First-principles data

compound; symmetry; method; result
Th2Hg3Sn3; Pmmm; DFT (r2SCAN); "unit cell volume (8 atoms) 208.2 Å³; volume per atom 26.03 Å³"
In2GaAlN4; Fmm2; PET-OMat-S (machine-learned potential); "unit cell volume 430.8 Å³; number of atoms in the cell 32; volume per atom 13.46 Å³"
NaCl-type YSe; -; PET-OMat-S (machine-learned potential); "cell volume V 192.0 Å³; number of formula units Z 4"
Ni4Fe4Ge3O16; Pm; DFT (r2SCAN); "unit cell volume 279.4 Å³; number of atoms in the cell 27"
RhPd3; Cmmm; MS0; "unit cell volume (Z = 2) 114.3 Å³; volume per atom 14.29 Å³"
Se; Pm-3m; DFT-PBEsol; "unit cell volume (1 atom) 21.68 Å³; volume per atom 21.68 Å³"
Ga2AlSb3; P3m1; PET-OMat-S+D3(BJ) (machine-learned potential); "unit cell volume 173.5 Å³; number of formula units Z 1; volume per atom 28.91 Å³"
InBr; Cmcm; r2SCAN+U; "cell volume V 260.3 Å³; number of atoms in the cell 8"
SnSi3O8; R3m; SevenNet-l3i5 (machine-learned potential); "unit cell volume (hexagonal axes) 711.7 Å³; number of formula units Z 3; volume per atom 19.77 Å³"
TaSe2S; Cmcm; r2SCAN+rVV10; "cell volume 333.0 Å³; number of formula units Z 4"
Li3Cd2In3; R3m; DFT (r2SCAN); "unit cell volume (hexagonal axes) 493.0 Å³; number of atoms in the cell 24; volume per atom 20.54 Å³"
K2Si2O5; Cc; DFT (LDA); volume of the conventional unit cell (108 atoms) 1576 Å³
SrPdPt4; P-6m2; DFT (r2SCAN); unit-cell volume (Z = 1) 111.5 Å³
YAlO3; P6_3cm; DFT (r2SCAN); "unit cell volume 350.1 Å³; number of formula units Z 6"
InBi; P6_3mc; MACE-MPA-0 (machine-learned potential); "unit cell volume 157.2 Å³; number of formula units Z 2"
PbGe3; R3m; DFT-PBE; conventional cell volume (hexagonal axes, 12 atoms) 341.4 Å³
half-Heusler MgCuSb; -; DFT (r2SCAN); "unit-cell volume (12 atoms) 236.7 Å³; volume per atom 19.73 Å³"
Ca5Ge3H; I4/mcm; DFT (r2SCAN); "unit cell volume 860.4 Å³; number of atoms in the cell 36"
In2TeS; R-3m; PET-OMat-S (machine-learned potential); "unit cell volume (hexagonal axes) 323.4 Å³; number of atoms in the cell 12"
RuB; P63/mmc; PET-OMAD-S (machine-learned potential); cell volume (Z = 2) 40.09 Å³
Mg2Cu2Ga; Immm; DFT (r2SCAN); "volume of the conventional unit cell (Z = 2) 160.6 Å³; volume per atom 16.06 Å³"
Hg3SeTe2; C2; PET-MAD-S 1.6 (machine-learned potential); cell volume V (Z = 2) 380.2 Å³
NbPd2; Immm; DFT (LDA); "unit cell volume (6 atoms) 89.22 Å³; volume per atom 14.87 Å³"
ferberite (FeWO4); P2/c; optB88-vdW; cell volume (12 atoms) 132.8 Å³